Computed values

compound  symmetry  theory  lowest optical phonon at the zone centre (negative if imaginary) [cm⁻¹]
TiSiC2  P-4m2  GGA-PBE  147.1